| Formula | Symmetry | Theory | Result |
|---|---|---|---|
| ScLaPt2Al2 | P-3m1 | r2SCAN | cell volume V 121.7 Å³; number of formula units Z 1; volume per atom 20.28 Å³ |
| MgGa2SnO6 | P-3m1 | rVV10 | cell volume V (10 atoms) 121.0 Å³; volume per atom 12.10 Å³ |
| NbMoAs4 | C2/m | PBE | cell volume V (Z = 2) 199.3 Å³ |
| cubic BaTiO3 | Pm-3m | SevenNet-0 (machine-learned potential) | cell volume V 65.71 Å³; number of atoms in the cell 5 |
| KAgZrS3 | P2_1/m | r2SCAN | cell volume V (12 atoms) 285.2 Å³; volume per atom 23.77 Å³ |
| GaBNAs | Pmm2 | PBEsol | cell volume V 53.57 Å³; number of atoms in the cell 4 |
| MnSbO4 | Cmmm | r²SCAN+U+rVV10 | cell volume V (12 atoms) 135.1 Å³ |
| Sr2GeS4 | Pnma | r²SCAN+rVV10 | cell volume V 795.8 Å³; number of atoms in the cell 28 |